Q: What does Boltzmann equation in r²SCAN give for LiSnI3 in R-3 (temperature: 300)?
A: The mean width of the phonons, as a share of their frequency, at 300 K by the Boltzmann equation in r2SCAN is 38.47 %.